DFT results

Sr5V6O18 (Cmmm) / DFT (r2SCAN) / G-modulus: 119 GPa / Young's modulus: 294 GPa
Sr3AlN3 (P21/c), (1 0 0) surface plane, outermost layer 2 Sr, subsurface N, from the bulk band edges / DFT (r2SCAN) (remark: The ionisation energy lies outside the usual range, so it may be wrong) / surface ionization potential: 1.79 eV
CdC2H3PO3·H2O (Pmn21), CB electrons / r2SCAN with spin–orbit coupling / peak thermoelectric power factor per relaxation time at 300 K: 14 ×10¹⁰ W/(m K² s) / peak thermoelectric power factor per relaxation time at 600 K: 27 ×10¹⁰ W/(m K² s) / peak thermoelectric power factor per relaxation time at 900 K: 40 ×10¹⁰ W/(m K² s)
K2Co3S4 (Fmmm) / DFT (r2SCAN) / stiffness matrix element C44: 5.8 GPa / stiffness matrix element C55: 13.4 GPa / stiffness matrix element C66: 23.9 GPa
CuAuGa2Al2 (R-3m), (01-12) surface plane / DFT (r2SCAN) / surface energy γ: 1.06 J/m²
MgTiSiO5 (Cc), evaluated at temperature T = 300 K / DFT (r2SCAN) / frequency below which phonons contribute 50% of κL in 100 nm grains: 103 1/cm / frequency below which phonons contribute 90% of κL in 100 nm grains: 339 1/cm
MgCd4Te5 (I-4m2) / r2SCAN and r2SCAN+rVV10 (remark: signs depend on the cell's orientation) / bare electronic contribution to r51: 4.20 pm/V / bare electronic contribution to r13: 4.13 pm/V
AuNpO5 (C2/m) / r2SCAN shifted to the HSE06 gap / n(589 nm) at 32° from c: 2.47 / index of refraction at 11° to the a-axis for a wavelength of 589 nm: 2.99 / RI at 589 nm (along b): 3.27
LaPtGe3 (I4mm), Nd substituting for La, 1 in 5 / DFT (PBEsol) / near-Fermi-level density of states (DOS, window half-width ≈ 0.4 eV): 0.504 states/eV per atom / near-EF spin polarization: 42.27 % / cell spin magnetic moment: 3.303 μ_B / maximum local spin moment: 3.370 μ_B
Cu9O2(SeO3)4Cl6 (C2/m) / DFT (r2SCAN) / hole eff. mass (b direction): 1.5 m0 / a-axis hole effective mass: 12 m0 / out-of-plane hole effective mass (⊥ ab): 41 m0
Ba2Sc2Mg15 (R-3m) / DFT (r2SCAN) / G-modulus: 21.4 GPa / Young's modulus: 52.7 GPa / Poisson ratio (ν): 0.23 / ρ: 2.36 g/cm3 / modulus of hydrostatic compression: 32.7 GPa / AU: 0.07
Mg2Y3Sn (P-3m1) / DFT (r2SCAN) / near-Fermi-level density of states (DOS, window half-width ≈ 0.2 eV): 0.598 states/eV per atom / VRH shear modulus G: 30.59 GPa / Young's modulus (Voigt–Reuss–Hill average): 77.00 GPa / c11: 111.6 GPa / c12: 32.65 GPa / c13: 17.58 GPa
V4Ru3Co (P4/mmm) / AM05 / magnetization M: 0.17 Bohr magnetons per atom
Mn(SeO4)2 (C2/m) / r2SCAN+rVV10 / stiffness matrix element C11: 23.7 GPa / stiffness matrix element C12: 14.0 GPa / stiffness matrix element C13: 7.1 GPa / stiffness matrix element C22: 18.0 GPa / stiffness matrix element C23: 13.9 GPa / stiffness matrix element C33: 148 GPa
Ba2InO (Cmcm) / r2SCAN+rVV10 / imaginary part of the interband dielectric function at 3 eV: 4.6 / imaginary part of the interband dielectric function at 5 eV: 5.6
Pt4Cu3Ga (P4/mmm) / DFT (r2SCAN) / average Bader charge of Pt: -0.53 e / average Bader charge of Cu: 0.39 e / average Bader charge of Ga: 0.94 e
BaSrZn (I4mm) / DFT (r2SCAN) / magnetization M: 0.04 Bohr magnetons per atom
MgCdZn2Te4 (I-42m), substitutional N impurity at the Te site / r2SCAN+rVV10 with HSE06 band edges / (0/-) CTL above the VBM: 0.07 eV / (0/-) CTL below the CBM: 2.17 eV
CaZr2TeO8 (Cmmm), (001) plane strained biaxially by +3% / DFT (r2SCAN) / strain energy per atom: 22.03 meV atom⁻¹ / direction-averaged in-plane stress σip (positive for tension): 8.818 GPa
YNiPb (P63/mmc) / hybrid DFT (HSE06) / bulk elastic modulus: 86 GPa
Y3MgPt12 (P4/mmm) / DFT (r2SCAN) / real relative permittivity (n² − k²) at 633 nm: 13 / Im(ε) at 633 nm: 21
LaRhPdSn2 (P21/m) / DFT (r2SCAN) / density of states at the Fermi level: 0.56 per eV per atom
TaOBr3 (C2/m), evaluated at temperature T = 300 K / r2SCAN+rVV10 / lattice thermal conductivity (κl) along [100]: 0.59 W/(m·K) / b-axis lattice thermal conductivity: 8.1 W/(m·K) / phonon thermal conductivity parallel to c: 0.49 W/(m·K)
Zr2NiIr2CuAl2 (P-4m2) / DFT (r2SCAN) / resistivity × MFP, worst axis: 27.9 ×10⁻¹⁶ Ω m²
filled skutterudite EuPt4Ge12 / DFT (r2SCAN) / G-modulus: 17 GPa / Young's modulus: 50 GPa
KCdSb (P4/nmm), Sb-on-Cd antisite / r2SCAN+rVV10 with HSE06 band edges (remark: further charges may be stable) / (+/0) CTL above the VBM: 0.36 eV / (+/0) CTL below the CBM: 0.01 eV
Fe2CuGe2 (Pnma), gap: HSE06, wavelength: 248, period: 100, width: 30, height: 150 / r2SCAN, with independent particles / film refractive index at 248 nm: 2.02 / k_film(248 nm): 2.35
La6C2N (C2/m) / r2SCAN+rVV10 / stiffness matrix element C11: 50.3 GPa / stiffness matrix element C12: 24.0 GPa / stiffness matrix element C13: 43.8 GPa / stiffness matrix element C22: 92.0 GPa / stiffness matrix element C23: 21.0 GPa / stiffness matrix element C33: 46.5 GPa
Pd3B (Pnma), dilute solid solution of tellurium / DFT (r2SCAN) (remark: it replaces Pd; with a chemical potential of -0.23 eV for the replaced atom) / impurity solution energy relative to its pure element: 1.11 eV
Hf3O3N2 (Cm), Hf interstitial / r2SCAN with HSE06 band edges / ZPL energy for hole capture by the +3 charge state: 2.68 eV / Franck-Condon shift dFC for capture of a hole by a center of charge +3: 0.69 eV / ⟨ħω⟩ (h⁺ capture, initial q = +3): 64 meV / lower limit of the Huang-Rhys parameter for hole capture at q = +3: 10.8 / classical barrier ΔEb for non-radiative hole capture in the +3 charge state: 1.44 eV / free-to-bound emission peak (radiative hole capture, initial q = +3): 1.99 eV
K2GeAs2 (Ibam) / r2SCAN+rVV10 / magnitude of e²qQ/h at the Ge site: 3.57 MHz / max. NQR freq. (Ge): 0.578 MHz / principal EFG component Vzz at the As site: -22.4 ×10²¹ V/m² / quadrupole asymmetry parameter for arsenic: 0.75 / magnitude of e²qQ/h at the As site: 168 MHz / max. NQR freq. (As): 91.8 MHz
CuInSiS4 (I-4), vacancy on the Si sublattice / hybrid DFT (HSE06) (remark: further charges may be stable) / (2+/0) CTL above the VBM: 0.39 eV / (2+/0) CTL below the CBM: 2.33 eV / (0/2-) CTL above the VBM: 1.97 eV / (0/2-) CTL below the CBM: 0.75 eV